TiW₂Ge₆ (No. 21); r2SCAN, with independent particles; extinction coefficient κ of the film at a wavelength of 248 nm: 3.05; film n at 248 nm: 3.11
NaBC (No. 194); r2SCAN with the gap of HSE06, with independent particles; extinction coefficient κ of the film at a wavelength of 248 nm: 1.37; film n at 248 nm: 1.66